With r²SCAN with HSE06 band edges, we obtain for a S substitutional on F in Ba₃NF₃ (P2₁/m) (site 2e at 0.65 0.25 0.61) (remark: further charges may be stable) a (-/0) thermodynamic transition level above the valence band edge of 0.73 eV and a (-/0) thermodynamic transition level below the conduction band edge of 1.54 eV.
With r2SCAN, we obtain for PtZr₂La (P4₂/n) a surface energy weighted by Wulff facet area fractions of 1.03 J/m², a relative area of the most exposed facet family in the Wulff construction of 52 %, a Wulff shape flatness of 1, an elongation of the equilibrium morphology of 1.2, a sphericity (Wulff construction) of 0.91 and a formation energy E_f of 5 nm NPs of -0.279 eV atom⁻¹.
Calculations on Pd₃YBa₂Sb₄ (P-4m2) with r²SCAN+rVV10 yield a R at λ = 450 nm of 41 %, a R at λ = 550 nm of 35 %, a R at λ = 633 nm of 35 % and a R at λ = 650 nm of 35 %.
Calculations on Pt substituting for Fe (12-fold site) in Fe5Al8 (I-43m) (1 in 10) with r2SCAN yield an energy of substitution of -1.13 eV.